Computed values

- nickel palladium zinc arsenide (NiPd₃Zn₄As₄) [P-43m, #215]: PBEsol calculated electronic band gap 0.00 eV
- aluminum titanium oxide (Al₄TiO₈) [C2/m, #12], Al vacancy defect (Vac_Al), Wyck. 4i, x/a = 0.46, y/b = 0, z/c = 0.29: r2SCAN with HSE06 band edges triple acceptor level (3-/2-) above Ev 2.06 eV, triple acceptor level (3-/2-) below Ec 2.11 eV
- TiCu4As2P2 [P-3m1]: r2SCAN+rVV10 net spin moment 0.00 Bohr magnetons per atom
- tungsten molybdenum beryllium boride (WMoBeB) [Amm2, #38]: r2SCAN formation enthalpy -0.42 eV/atom